Within r²SCAN, SrLi₂SiSe₄ in I4̄2m, tetragonal is found to have a calculated density of 3.90 g/cm^3, an energy relative to competing phases of -22 meV per atom and a cohesive energy of 3.86 eV per atom. Au₃CuGe in P2₁/m, monoclinic was studied in r²SCAN, where its real relative permittivity (n² − k²) at 633 nm equals -12 and its imaginary relative permittivity (2nk) at 633 nm equals 25. Within r²SCAN, L12 Mn₃Ge (calculated at 600 K) (remark: metallic, and in good metals electrons carry most of the heat; the lattice part leaves out scattering by electrons, so may be too high) is found to have a lattice heat conductivity of 8.1 W m-1 K-1, a k_L (no isotope scattering) of 8.2 W m-1 K-1, a lattice thermal conductivity κ_L for 100 nm grains of 7.3 W m-1 K-1, a lattice thermal diffusivity α_L of 2.7 mm²/s, a C_V of 2.95 MJ/(m³ K) and a C_v-weighted anharmonic phonon linewidth as % of frequency of 1.7. Within r2SCAN+rVV10, the Sr₃V₂O₈ (011̄5) [R3̄m]/Ca₃V₂O₈ (112̄) [C2/m] interface is found to have an ideal work of separation of 1.64 J/m^2, a shortest film–substrate distance of 2.32 angstrom and an interface dipole of -0.243 eV. K on the Ba site (KBa) in PdBaTeO₆ in P312, trigonal was studied in r2SCAN with HSE06 band edges (remark: further charges may be stable), where its ZPL energy for electron capture by the 0 charge state equals 2.69 eV, its lattice relaxation energy for electron capture by the 0 charge state equals 0.54 eV, its average phonon energy for electron capture in charge state 0 equals 57 meV, its lower limit of the Huang-Rhys parameter for electron capture at q = 0 equals 9.4, its classical barrier height E_b for radiationless electron capture at defect charge 0 equals 2.16 eV and its emission peak energy for radiative electron capture in charge state 0 equals 2.16 eV. Ga₂ZnAg₄Ca in R3̄m, rhombohedral was studied in r²SCAN, where its real relative permittivity (n² − k²) at 633 nm equals -14 and its imaginary relative permittivity (2nk) at 633 nm equals 14. Within r2SCAN+rVV10, CHAgO₂ in Pccn, orthorhombic is found to have a n(Ag 4d) per atom summed over filled states of 9.9, a normalized first moment of the occupied Ag 4d projected density of states about the VBM of -2.13 eV, a n(H 1s) per atom summed over filled states of 0.8, a normalized first moment of the occupied H 1s projected density of states about the VBM of -7.12 eV, a n(C 2p) per atom summed over filled states of 2.0 and a normalized first moment of the occupied C 2p projected density of states about the VBM of -7.45 eV. AuCo₂Zr₂ in P4/mbm, tetragonal was studied in r2SCAN + SOC, where its Co orbital magnetic moment (spin quantization axis along c) equals 0.044 μB and its orbital moment per Co atom (M ∥ a) equals 0.055 μB.